Calculated properties

Within r²SCAN+rVV10 with HSE06 band edges, Pnma GeSe(100) on Fm-3m PbSe(111) is found to have a valence band offset (film relative to the substrate) of -0.730 eV.
Measurements on the interface of ZnS with GaP find a valence band offset of 0.83 eV (GaP's edge is the higher). Within r²SCAN+rVV10, cubic ZnS (110) grown on cubic GaP (110) is found to have a valence band offset (film relative to the substrate) of -0.89 eV.
Within r²SCAN+rVV10 with HSE06 band edges, cubic BAs (110) grown on cubic Ag2O (110) is found to have a valence band offset (film relative to the substrate) of 0.60 eV and a conduction band offset (film relative to the substrate) of 1.33 eV.
rhombohedral RbYS2 (0001) grown on trigonal Pr2O3 (0001) was studied in r²SCAN+rVV10 with HSE06 band edges (remark: 4f levels left out), where its valence band offset (film relative to the substrate) equals 4.43 eV and its conduction band offset (film relative to the substrate) equals 2.45 eV.
Within r²SCAN+rVV10 with HSE06 band edges, orthorhombic CsCuO (110) grown on cubic Si (111) is found to have a valence band offset (film relative to the substrate) of -0.123 eV and a conduction band offset (film relative to the substrate) of 0.948 eV.
P-3m1 SrMg2Sb2(0001) on P-3m1 TiS2(0001) was studied in r²SCAN+rVV10 with HSE06 band edges, where its valence band offset (film relative to the substrate) equals 0.44 eV and its conduction band offset (film relative to the substrate) equals 1.12 eV.
Cmc21 Cs2S3(110) on P-3m1 La2O2S(0001) was studied in r²SCAN+rVV10 with HSE06 band edges, where its valence band offset (film relative to the substrate) equals 0.833 eV and its conduction band offset (film relative to the substrate) equals -0.833 eV.
Within r²SCAN+rVV10 with dielectric-dependent hybrid r²SCAN band edges, tetragonal CdZnTe2 (100) [zincblende (110)] grown on chalcopyrite AgAlTe2 (110), lattice match 4 (remark: this method missed its lab check) is found to have a valence band offset (film relative to the substrate) of 0.08 eV and a conduction band offset (film relative to the substrate) of -0.39 eV.
trigonal CuScS2 (11-20) grown on zircon-type ZrSiO4 (100) was studied in r²SCAN+rVV10 with HSE06 band edges, where its valence band offset (film relative to the substrate) equals 4.21 eV and its conduction band offset (film relative to the substrate) equals -0.433 eV.
Within r²SCAN+rVV10 with HSE06 band edges, tetragonal Bi2O2Te (101) grown on cubic Si (111) is found to have a valence band offset (film relative to the substrate) of -0.485 eV and a conduction band offset (film relative to the substrate) of -1.40 eV.
monoclinic As2Se3 (010) grown on cubic BN (110) was studied in r²SCAN+rVV10 with HSE06 band edges, where its valence band offset (film relative to the substrate) equals 2.00 eV and its conduction band offset (film relative to the substrate) equals -1.83 eV.
Within r²SCAN+rVV10 with HSE06 band edges, tetragonal ZnSnAs2 (100) grown on lorándite TlAsS2 (001) is found to have a valence band offset (film relative to the substrate) of 1.35 eV and a conduction band offset (film relative to the substrate) of -0.17 eV.
Within r²SCAN+rVV10 with HSE06 band edges, tetragonal Sr2ZnN2 (001) grown on trigonal ZrS2 (0001) is found to have a valence band offset (film relative to the substrate) of 0.99 eV and a conduction band offset (film relative to the substrate) of 0.94 eV.
Within r²SCAN+rVV10 with HSE06 band edges, hexagonal TlInS2 (0001) grown on TiO2 (101) (I41/amd) is found to have a valence band offset (film relative to the substrate) of 3.47 eV and a conduction band offset (film relative to the substrate) of 0.666 eV.
chalcopyrite CuInTe2 (103) grown on tetragonal CuGaTe2 (103), lattice match 2 was studied in HSE (remark: not checked against measurements), where its valence band offset (film relative to the substrate) equals -0.03 eV and its conduction band offset (film relative to the substrate) equals -0.41 eV.
Within r²SCAN+rVV10 with HSE06 band edges, Fd-3m Lu2Ti2O7(110) on Pm-3m CsCl(110) is found to have a valence band offset (film relative to the substrate) of -0.37 eV and a conduction band offset (film relative to the substrate) of -2.69 eV.
monoclinic Nb2O5 (100) grown on cubic CoAl2O4 (111) was studied in r²SCAN+rVV10 with HSE06 band edges, where its valence band offset (film relative to the substrate) equals -2.33 eV and its conduction band offset (film relative to the substrate) equals -3.31 eV.
antifluorite Na2O (111) grown on orthorhombic InS (010) was studied in r²SCAN+rVV10 with HSE06 band edges, where its valence band offset (film relative to the substrate) equals 0.84 eV and its conduction band offset (film relative to the substrate) equals 2.54 eV.
tetragonal PbTiO3 (100) grown on rhombohedral MoS2 (0001) was studied in r²SCAN+rVV10 with HSE06 band edges, where its valence band offset (film relative to the substrate) equals -0.21 eV and its conduction band offset (film relative to the substrate) equals 1.24 eV.
Within r²SCAN+rVV10 with HSE06 band edges, hexagonal InN (0001)A grown on trigonal Pr2O2Se (0001) (remark: 4f levels left out) is found to have a valence band offset (film relative to the substrate) of -0.376 eV and a conduction band offset (film relative to the substrate) of -2.69 eV.
Within r²SCAN+rVV10 with HSE06 band edges, trigonal BaMg2As2 (0001) grown on tetragonal TeO2 (110) is found to have a valence band offset (film relative to the substrate) of 1.76 eV and a conduction band offset (film relative to the substrate) of -0.787 eV.
R-3m LaSb5O12(10-11) on Pnma Ca2GeO4(101) was studied in r²SCAN+rVV10 with HSE06 band edges, where its valence band offset (film relative to the substrate) equals 0.55 eV and its conduction band offset (film relative to the substrate) equals -0.20 eV.
Within r²SCAN+rVV10 with HSE06 band edges, R-3m CuCrO2(1-102) on Fm-3m GeTe(100) is found to have a valence band offset (film relative to the substrate) of -1.05 eV and a conduction band offset (film relative to the substrate) of 1.93 eV.
Within r²SCAN+rVV10 with HSE06 band edges, tetragonal Ba2SnO4 (001) grown on cubic SrSe (100) is found to have a valence band offset (film relative to the substrate) of -0.782 eV and a conduction band offset (film relative to the substrate) of 0.700 eV.